Computed values

When Ag(001) on top of corundum-structured Ga$_2$O$_3$(0001) is calculated with r2SCAN+rVV10 (remark: this method failed a lab check: a work of adhesion's change between two substrates), the ideal work of separation is 1.04 J m⁻², the W$_{adh}$ (upper limit 2 × metal surface energy) is 1.04 J m⁻² and the equilibrium contact angle is 101 °.

We ran r2SCAN+rVV10 on cubic CaO(100) covered by cubic BaSnO$_3$(100) and found that its ideal work of separation is 1.45 J m⁻², its shortest film–substrate distance is 2.09 angstrom and its dipole-induced potential shift at the interface is 1.24 eV.

When tetragonal HgI$_2$(001) covered by rhombohedral BaSiF$_6$(10$\bar{1}$0) is calculated with r2SCAN+rVV10, the ideal work of separation is 0.14 J m⁻², the shortest film–substrate distance is 3.13 angstrom and the dipole-induced potential shift at the interface is 0.12 eV.

When trigonal SrZn$_2$P$_2$(0001) covered by trigonal La$_2$O$_3$(0001) is calculated with r2SCAN+rVV10, the ideal work of separation is 1.66 J m⁻², the shortest film–substrate distance is 2.03 angstrom and the dipole-induced potential shift at the interface is -1.89 eV.

We ran r2SCAN+rVV10 on hexagonal Sm(0001) covered by delafossite PtCoO$_2$(01$\bar{1}$2) and found that its ideal work of separation is 4.07 J m⁻², its shortest film–substrate distance is 2.16 angstrom and its Φ(PtCoO$_2$) − Φ(Sm) is 1.63 eV.

We ran r2SCAN+rVV10 on P6422 TaSi2(0001) on P63/mmc Ta2AlC(0001) and found that its ideal work of separation is 5.25 J m⁻², its shortest film–substrate distance is 2.53 angstrom and its Φ(TaSi$_2$) − Φ(Ta$_2$AlC) is -0.88 eV.

When tetragonal AlInP$_2$(100) [zincblende (110)] covered by pyrochlore Bi$_2$Ru$_2$O$_7$(110) is calculated with r2SCAN+rVV10 (remark: this method failed a lab check: work of separation), the ideal work of separation is 1.71 J m⁻².

We ran r2SCAN+rVV10 on Fm-3m SnTe(100) on Pca21 ZrO2(100) and found that its ideal work of separation is 0.39 J m⁻², its shortest film–substrate distance is 2.41 angstrom and its dipole-induced potential shift at the interface is -0.18 eV.

We ran r2SCAN+rVV10 on F-43m CdSe(110) on F-43m CdS(110) and found that its work of separation W$_{sep}$ is 1.07 J m⁻², its shortest cross-interface distance d$_{min}$ is 2.52 angstrom and its dipole-induced energy shift at the interface is 0.05 eV.

When cubic ZrO$_2$(110) covered by monoclinic MoO$_2$(10$\bar{1}$), fit 3 is calculated with r2SCAN+rVV10 (remark: this method failed a lab check: work of separation), the ideal work of separation is 1.63 J m⁻².

When bcc Ra(100) covered by fcc Ac(100) is calculated with r2SCAN+rVV10, the ideal work of separation is 0.70 J m⁻², the shortest film–substrate distance is 3.75 angstrom and the Φ(Ac) − Φ(Ra) is 0.26 eV.

We ran r2SCAN+rVV10 on P-6m2 TaN(10-10) on R32 Ni3Se2(10-11), fit 2 and found that its ideal work of separation is 1.18 J m⁻², its shortest film–substrate distance is 2.00 angstrom and its Φ(TaN) − Φ(Ni$_3$Se$_2$) is 0.764 eV.

We ran r2SCAN+rVV10 on P-3m1 SnSe2(0001) on P4mm BaTiO3(100) and found that its ideal work of separation is 0.440 J m⁻² and its shortest film–substrate distance is 3.34 angstrom.

We ran r2SCAN+rVV10 on anti-Ruddlesden–Popper Ca$_4$Bi$_2$O(001) covered by monoclinic HfO$_2$(11$\bar{1}$) and found that its ideal work of separation is 0.752 J m⁻², its shortest film–substrate distance is 2.29 angstrom and its dipole-induced potential shift at the interface is -0.481 eV.

When orthorhombic PtO$_2$(100) covered by tetragonal FePd(100) is calculated with r2SCAN+rVV10 (remark: this method failed a lab check: work of separation), the ideal work of separation is 3.77 J m⁻².

When cubic MnO(100) covered by tetragonal InGaAs$_2$(100) [zincblende (110)] is calculated with r2SCAN+rVV10, the ideal work of separation is 0.63 J m⁻², the shortest film–substrate distance is 2.24 angstrom and the dipole-induced potential shift at the interface is 0.79 eV.

When tetragonal ZnGeP$_2$(110) covered by rock-salt MgO(100) is calculated with r2SCAN+rVV10, the ideal work of separation is 0.323 J m⁻², the shortest film–substrate distance is 2.90 angstrom and the dipole-induced potential shift at the interface is -0.423 eV.

When tetragonal Pt$_3$Ge(101) covered by β-Ta$_2$N(10$\bar{1}$0) is calculated with r2SCAN+rVV10, the ideal work of separation is 3.92 J m⁻², the shortest film–substrate distance is 2.17 angstrom and the Φ(Ta$_2$N) − Φ(Pt$_3$Ge) is -1.18 eV.

We ran r2SCAN+rVV10 on Ni(001) on top of tetragonal zirconia-structured HfO$_2$(001) (remark: this method failed a lab check: a work of adhesion's change between two substrates) and found that its ideal work of separation is 1.60 J m⁻², its W$_{adh}$ (upper limit 2 × metal surface energy) is 1.60 J m⁻² and its equilibrium contact angle is 117 °.

We ran r2SCAN+rVV10 on orthorhombic GeAsSe(001) covered by tetragonal HfH$_2$(112) (remark: this method failed a lab check: work of separation) and found that its ideal work of separation is 1.19 J m⁻².

We ran r2SCAN+rVV10 on the NiS$_2$ bilayer (remark: this method failed a lab check: work of separation) and found that its W$_{sep}$ is 0.445 J m⁻².

We ran r2SCAN+rVV10 on Fm-3m BaO(100) on Fm-3m CaSe(100) and found that its ideal work of separation is 0.515 J m⁻², its shortest film–substrate distance is 2.18 angstrom and its dipole-induced potential shift at the interface is -1.24 eV.

We ran r2SCAN+rVV10 on chalcopyrite AgGaTe$_2$(101) covered by cubic HfO$_2$(111) and found that its ideal work of separation is 0.42 J m⁻², its shortest film–substrate distance is 1.91 angstrom and its dipole-induced potential shift at the interface is -0.33 eV.

When Pd(001) on top of Sc$_2$O$_3$(110) is calculated with r2SCAN+rVV10 (remark: this method failed a lab check: a work of adhesion's change between two substrates), the ideal work of separation is 1.36 J m⁻², the W$_{adh}$ (upper limit 2 × metal surface energy) is 1.36 J m⁻² and the equilibrium contact angle is 111 °.

When orthorhombic BiInO$_3$(110) covered by rhombohedral Ni$_3$S$_2$(10$\bar{1}$1) is calculated with r2SCAN+rVV10 (remark: this method failed a lab check: work of separation), the ideal work of separation is 0.68 J m⁻².

When Re(0001) on top of La-ended La$_2$SiO$_5$(010) is calculated with r2SCAN+rVV10 (remark: this method failed a lab check: a work of adhesion's change between two substrates), the ideal work of separation is 1.26 J m⁻², the W$_{adh}$ (upper limit 2 × metal surface energy) is 1.26 J m⁻² and the equilibrium contact angle is 127 °.

When cubic InP(110) covered by tetragonal CaO$_2$(001) is calculated with r2SCAN+rVV10, the ideal work of separation is 1.16 J m⁻², the shortest film–substrate distance is 1.56 angstrom and the dipole-induced potential shift at the interface is -0.68 eV.

We ran r2SCAN+rVV10 on antifluorite Mg$_2$Si(110) covered by hexagonal BeO(11$\bar{2}$0), fit 2 and found that its ideal work of separation is 0.313 J m⁻², its shortest film–substrate distance is 2.37 angstrom and its dipole-induced potential shift at the interface is -0.760 eV.

When tetragonal MoSi$_2$(001) covered by rutile RuO$_2$(110) is calculated with r2SCAN+rVV10, the ideal work of separation is 3.67 J m⁻², the shortest film–substrate distance is 1.74 angstrom and the Φ(RuO$_2$) − Φ(MoSi$_2$) is 0.936 eV.

When cubic ZnS(110) covered by tetragonal SnO$_2$(100) is calculated with r2SCAN+rVV10, the ideal work of separation is 0.435 J m⁻², the shortest film–substrate distance is 1.93 angstrom and the dipole-induced potential shift at the interface is 0.529 eV.

When orthorhombic BiInO$_3$(100) covered by tetragonal AlGaAs$_2$(112) [zincblende (110)] is calculated with r2SCAN+rVV10, the ideal work of separation is 1.59 J m⁻², the shortest film–substrate distance is 1.76 angstrom and the dipole-induced potential shift at the interface is 0.160 eV.

When hexagonal V$_2$AlC(10$\bar{1}$0) covered by orthorhombic IrSi(101), fit 3 is calculated with r2SCAN+rVV10, the ideal work of separation is 2.45 J m⁻², the shortest film–substrate distance is 2.39 angstrom and the Φ(IrSi) − Φ(V$_2$AlC) is 0.744 eV.